Simulation summary

Task: estimate the r2SCAN+SOC result for MgSb4Se7 [C2/m, No. 12] (remark: The undoped crystal's own electrons and holes change the coefficient by 10 μV/K or more up to 10¹⁸ per cm³ at 600 K and up to 10¹⁹ at 900 K, and the second set's often at heavier doping and lower temperature too. Those values, of which some even have their sign reversed, hang on the gap, and on giving electrons and holes the same relaxation time. r2SCAN usually makes a gap too narrow. HSE06 gives these bands a gap of 0.57 eV).
Answer: undoped Seebeck coefficient with scattering by density of states (300 K) -623 μV/K, undoped Seebeck coefficient with scattering by density of states (600 K) -346 μV/K and undoped Seebeck coefficient with scattering by density of states (900 K) -230 μV/K

Q: What does r2SCAN with HSE06 band edges give for a N substitutional on O in CsNa8B21O36 [I-4, No. 82] (site 8g at 0.07 0.2 0.53)?
A: The transition level above valence band (+1/0) is 0.38 eV, the transition level below conduction band (+1/0) is 6.18 eV, the transition level above valence band (0/-1) is 2.72 eV and the transition level below conduction band (0/-1) is 3.84 eV.